Within r2SCAN+rVV10 with HSE06 band edges, BeZn3Te4 (space group I-42m, tetragonal) is found to have a p-type limit of EF − EV of -0.68 eV and an n-type doping limit below the CBM of 1.02 eV.

AlZn2CuSe4 (space group I-42m, tetragonal) was studied in r2SCAN with HSE06 band edges, where its p-type limit of EF − EV equals 0.30 eV and its n-type doping limit below the CBM equals 0.89 eV.

skutterudite CoAs3 (space group Im-3, cubic) was studied in r2SCAN with HSE06 band edges, where its p-type limit of EF − EV equals -1.28 eV and its n-type doping limit below the CBM equals -0.66 eV.

Within r2SCAN+rVV10 with HSE06 band edges, BaTe (space group P63/mmc, hexagonal) (remark: only lower bounds) is found to have a p-type limit of EF − EV of -0.73 eV and an n-type doping limit below the CBM of -1.41 eV.